With r²SCAN, we obtain for IrMoO6 (P2_1/c) a d ln M/d ln V of -1.55 and a modulus of hydrostatic compression of 37.2 GPa.

Calculations on CoAl3 (Cmcm) with r²SCAN yield a d ln M/d ln V of 3.98 and a modulus of hydrostatic compression of 123 GPa.

Calculations on Eu2PBr (R-3m) with r2SCAN+rVV10 yield a d ln M/d ln V of 0.01 and a modulus of hydrostatic compression of 37.2 GPa.

With r²SCAN, we obtain for Sc2CoNi2 (Immm) a d ln M/d ln V of 0.95 and a modulus of hydrostatic compression of 118 GPa.

With r²SCAN, we obtain for V5Mo4Cr (P4/mmm) a d ln M/d ln V of 7.17 and a modulus of hydrostatic compression of 200 GPa.

With r²SCAN, we obtain for CuMg2WO6 (P2_1/c) a d ln M/d ln V of 0.14 and a modulus of hydrostatic compression of 110 GPa.

Calculations on V6Cr2Al (C2/m) with r²SCAN yield a d ln M/d ln V of 5.99 and a modulus of hydrostatic compression of 124 GPa.

With r²SCAN, we obtain for Ta5Cr (C2/m) a d ln M/d ln V of 18.3 and a modulus of hydrostatic compression of 199 GPa.

With r²SCAN, we obtain for Mn12Zn4CN3 (P4/mmm) a d ln M/d ln V of 0.70 and a modulus of hydrostatic compression of 125 GPa.

With r²SCAN, we obtain for AuVS2 (R-3m) a d ln M/d ln V of 0.77 and a modulus of hydrostatic compression of 56.9 GPa.

With r²SCAN, we obtain for Ti5Co4Rh (P4/mmm) a d ln M/d ln V of 1.98 and a modulus of hydrostatic compression of 169 GPa.

Calculations on NiPt3 (R-3m) with r²SCAN yield a d ln M/d ln V of 0.76 and a modulus of hydrostatic compression of 242 GPa.